{"formula": "Ca6PtP2", "sg": "P-62m", "xc": "r2SCAN+rVV10", "energy above the hull (EAH) [meV atom⁻¹]": 70, "energy of cohesion [eV per atom]": 3.90, "N(EF) [per eV per atom]": 0.45, "bare electronic specific heat coefficient γ [mJ/(mol K²)]": 9.54, "volumetric mass density [g/cc]": 3.63, "heat of formation with spin-orbit effects included [eV per atom]": -0.959}
{"formula": "Ba3GaSn3 intermetallic", "sg": "C2/m, no. 12", "xc": "r2SCAN meta-GGA", "energy above the hull (EAH) [meV atom⁻¹]": 46, "energy of cohesion [eV per atom]": 3.40, "N(EF) [per eV per atom]": 0.31, "bare electronic specific heat coefficient γ [mJ/(mol K²)]": 5.18, "volumetric mass density [g/cc]": 5.57, "heat of formation with spin-orbit effects included [eV per atom]": -0.728}
{"formula": "Hf6Fe23 intermetallic", "sg": "Fm-3m, no. 225", "xc": "r2SCAN, quasi-harmonic to first order, at constant pressure, with the electrons' part, if any", "Cp(300 K) from r2SCAN [J/(mol K)]": 684}
{"formula": "Ta2W9Mo intermetallic", "sg": "P-3m1, no. 164", "case": "+0.8% biaxial strain in the (11-20) plane", "xc": "PBEsol+DMFT", "Sommerfeld coefficient γ [mJ/(mol K²)]": 9.07}
{"formula": "LaBiSe3", "sg": "P21/m", "xc": "r2SCAN+rVV10", "constant-volume heat capacity at 50 K [J/(mol K)]": 60.5, "constant-volume heat capacity at 100 K [J/(mol K)]": 100.0, "constant-volume heat capacity at 200 K [J/(mol K)]": 117.5, "constant-volume heat capacity at 298 K [J/(mol K)]": 121.5, "constant-volume heat capacity at 600 K [J/(mol K)]": 124.0, "constant-volume heat capacity at 1000 K [J/(mol K)]": 124.5}
{"formula": "CaIr2Sn2", "sg": "P4/nmm", "xc": "r2SCAN meta-GGA", "energy above the hull (EAH) [meV atom⁻¹]": 29, "energy of cohesion [eV per atom]": 5.07, "N(EF) [per eV per atom]": 0.43, "bare electronic specific heat coefficient γ [mJ/(mol K²)]": 5.05, "volumetric mass density [g/cc]": 10.26, "heat of formation with spin-orbit effects included [eV per atom]": -0.481}
{"formula": "BaRuIn2Ga intermetallic", "sg": "P4/mmm, no. 123", "xc": "r2SCAN meta-GGA", "energy above the hull (EAH) [meV atom⁻¹]": 105, "energy of cohesion [eV per atom]": 3.61, "N(EF) [per eV per atom]": 0.66, "bare electronic specific heat coefficient γ [mJ/(mol K²)]": 7.80, "volumetric mass density [g/cc]": 6.85}
{"formula": "Ti12CoAl3 intermetallic", "sg": "P4/mmm, no. 123", "xc": "r2SCAN meta-GGA", "energy above the hull (EAH) [meV atom⁻¹]": 88, "energy of cohesion [eV per atom]": 4.67, "N(EF) [per eV per atom]": 1.02, "bare electronic specific heat coefficient γ [mJ/(mol K²)]": 38.4, "volumetric mass density [g/cc]": 4.57}